DFT results

formula	symmetry	functional	result
VNi	#123	PET-OMat-S (machine-learned potential)	unit-cell volume (Z = 1) 23.71 Å³; volume per atom 11.86 Å³
Ni3CoTe8	#10	DFT-r2SCAN	unit-cell volume (Z = 1) 277.3 Å³
Ti8Rh	#139	BEEF-vdW	unit-cell volume (18 atoms) 297.3 Å³
K6B2SbAsP2	#1	DFT-r2SCAN	unit-cell volume 379.2 Å³; number of atoms in the cell 12